CaRh3O4 (#223)
functional: r2SCAN meta-GGA
optical absorption per unit volume of a small spherical particle in water between 400 and 700 nm: 23 μm²/μm³
optical absorption per unit volume of a small spherical particle in water between 700 and 1350 nm: 16 μm²/μm³

MnSnGeCl6 (P-31c)
functional: HSE06 hybrid DFT
largest magnitude of the magnetisation integrated over one Mn-centred atomic sphere: 4.49 μ_B

MgIn2Sn5 (#44)
functional: r2SCAN meta-GGA
optical dielectric constant (real part, 633 nm): -41
imaginary dielectric function ε_2(633 nm): 23

CaFeRuAs2 (#119)
functional: r2SCAN with spin–orbit coupling
MAE/V: 0.51 MJ/m³
magnetocrystalline anisotropy energy: 0.29 meV per magnetic atom

LaRuIn (C2/m)
functional: r2SCAN meta-GGA
electric field gradient V_zz at La: 23.9 ×10²¹ V/m²
η_Q(La): 0.06
abs(C_Q) for La: 119 MHz
highest NQR transition frequency for La: 25.5 MHz
electric field gradient V_zz at Ru: 16.6 ×10²¹ V/m²
η_Q(Ru): 0.69

Ba2BeP2 (#72), temperature: 600 K
functional: r2SCAN+rVV10
median free path ℓ of the phonons that carry heat: 17 nm
median group velocity of heat-carrying phonons: 2.1 km/s
median relaxation time τ of the heat carriers: 7.0 ps

Al4AsSb3 (#115), under uniaxial strain of +1% in the [100] direction
functional: r2SCAN meta-GGA
unit cell dimension c: 12.04 Å
density ρ: 4.075 g/cm^3
avg. NN distance r_NN: 2.610 Å
shortest Sb nearest-neighbour distance: 2.656 Å
distance from antimony to the furthest atom in its first coordination sphere: 2.666 Å
average Poisson strain: -0.247 %

CaLa4Pt4 (#87)
functional: r2SCAN meta-GGA
average Ca Bader charge: 1.29 e
average La Bader charge: 1.44 e
average Pt Bader charge: -1.77 e

SrAg2GaGe (#44)
functional: r2SCAN+SOC
remark: doubtful: it includes the strain energy of another functional's geometry
heat of formation: -0.34 eV per atom

BaSrCaWO6 (#216)
functional: r2SCAN meta-GGA
cell volume per atom: 14.5 A^3/atom

Fe4O5 (Cmcm), (130) surface, ending in half a plane of FeO over FeO, O, Fe, O, FeO and FeO
functional: r2SCAN+U
energy of occupied surface states above the valence band maximum: 0.22 eV
lowest empty surface level below the bottom of the conduction band: 0.15 eV
mean in-plane tensile surface stress: 2.4 N/m

AgKIn2O2 (#8)
functional: r2SCAN meta-GGA
electronic DOS in a window of about ±0.2 eV centered on the Fermi energy: 0.249 states/eV per atom

Cu3SiTe (#166)
functional: r2SCAN+rVV10
density ρ: 6.84 g/cm^3
E_compound − E_competing phases: 287 meV atom⁻¹
cohesive energy per atom: 3.75 eV per atom
DOS at the Fermi level: 0.23 per eV per atom

BeZnO2 (#122), +1.5% biaxial strain in (100), no Poisson relaxation
functional: r2SCAN meta-GGA
avg. NN distance r_NN: 1.756 Å
shortest Be nearest-neighbour distance: 1.678 Å
distance from beryllium to the furthest atom in its first coordination sphere: 1.682 Å

MgPb2S2Se (#164)
functional: DFT (PBEsol)
C33: 99.44 GPa
C44: 44.25 GPa
ν_H: 0.288
polycrystalline longitudinal sound velocity: 3.907 km/s
transverse sound velocity v_t of the polycrystalline aggregate: 2.132 km/s
θ_D from elastic constants: 246.2 K

RbScTe2 (#166), Bi_Te, site fraction 1/14
functional: MACE-MPA-0 (machine-learned potential)
ΔE_sub: 1.99 eV

Sc3ZrZn8 (#156)
functional: r2SCAN meta-GGA
remark: metallic, and in good metals electrons carry most of the heat
B/G: 1.54
longitudinal acoustic velocity: 5.34 km/s
speed of sound (transverse waves): 3.15 km/s
Debye sound velocity v_D: 3.49 km/s
θ_D: 408 K
minimum lattice thermal conductivity: 1.0 W/m-K

PdInBi (#216)
functional: HSE06 hybrid DFT
theoretical band gap E_g: 0.00 eV

Ta2Pd9Te (#123)
functional: r2SCAN meta-GGA
theoretical band gap E_g: 0.00 eV

ScAlCO (#186), B_C
functional: DD-RSH-CAM
E(+/0) - E_VBM: 0.46 eV
E_CBM - E(+/0): 2.03 eV
E(0/−) - E_VBM: 1.03 eV
E_CBM - E(0/−): 1.46 eV

Sc2B2O4SeS (Cm), on the lattice of Y2B2O4SeS
functional: DD-PBE0+SOC
theoretical E_g^dir: 3.715 eV

AgIn2AsSe2 (#119)
functional: r2SCAN+SOC
heat of formation: -0.48 eV per atom

Sc2Cu2GeSiSb2 (#115)
functional: r2SCAN meta-GGA
C33: 88.31 GPa
C44: 49.09 GPa
ν_H: 0.289
polycrystalline longitudinal sound velocity: 4.675 km/s
transverse sound velocity v_t of the polycrystalline aggregate: 2.546 km/s
θ_D from elastic constants: 320.1 K

Ca2MnNbO6 (#14)
functional: r2SCAN meta-GGA
net magnetization: 0.00 μ_B/atom

NbFe4Pd (#216)
functional: r2SCAN meta-GGA
heat of formation: -0.07 eV per atom

monolayer antimonene on NiSi2(110)
functional: r2SCAN+rVV10 with HSE06 band edges
remark: this method failed a lab check: a barrier's change between two contacts, against spectra
n-type barrier height: 0.725 eV
p-type barrier height: 0.745 eV

CdSiAsP (#24), superlattice, 1/1 stacking
functional: r2SCAN meta-GGA
heat of formation: -0.24 eV per atom

Ti2Rh5Al (#55)
functional: r2SCAN meta-GGA
cell volume per atom: 13.9 A^3/atom

CuTaO3F (#2), temperature: 600 K
functional: r2SCAN meta-GGA
a-axis lattice thermal conductivity of a single 100 nm grain: 3.9 W/m-K
κ_L ∥ b (within one 100 nm grain): 2.4 W/m-K
lattice contribution to the thermal conductivity along c within one grain of size 100 nm: 3.3 W/m-K

Ti3GeN2 (#194)
functional: LDA (VWN)
theoretical band gap E_g: 0.00 eV

BaSc2Te4 (#62)
functional: r2SCAN+rVV10
G: 26.8 GPa
E: 67.9 GPa
Poisson's ratio: 0.26
density ρ: 5.49 g/cm^3
hydrostatic bulk modulus: 48.1 GPa
universal anisotropy: 0.09

CsAuSe3 (#15), valence-band holes
functional: HSE06 with spin–orbit coupling
peak relaxation-time-normalized power factor at 300 K: 8.0 ×10¹⁰ W/(m K² s)
peak relaxation-time-normalized power factor at 600 K: 22 ×10¹⁰ W/(m K² s)
peak relaxation-time-normalized power factor at 900 K: 32 ×10¹⁰ W/(m K² s)